Simulation summary

* magnesium germanium nitride [P3m1]: r2SCAN volume of the conventional unit cell 48.00 Å³, number of formula units Z 1, volume per atom 12.00 Å³
* LiMnWCl6 [P312]: r2SCAN+U volume of the conventional unit cell 193.6 Å³, number of atoms in the cell 9
* Sr2CuO4 [I4/mmm]: r2SCAN volume of the conventional unit cell 181.4 Å³, number of atoms in the cell 14
* Cr5V [Cmmm]: MACE-MPA-0 (machine-learned potential) volume of the conventional unit cell (Z = 2) 144.5 Å³, volume per atom 12.04 Å³
* NbK2SbO6 [Fm-3m]: PBE volume of the conventional unit cell (40 atoms) 520.0 Å³, volume per atom 13.00 Å³
* ZnAgCsSe2 [I-4m2]: r2SCAN volume of the conventional unit cell (10 atoms) 272.6 Å³
* CuAgSrGe2 [I-4m2]: PET-OMat-S (machine-learned potential) volume of the conventional unit cell 205.4 Å³, number of atoms in the cell 10
* C14H8Se2 [P21/c]: PET-OMAD-S+D3(BJ) (machine-learned potential) volume of the conventional unit cell (Z = 2) 522.3 Å³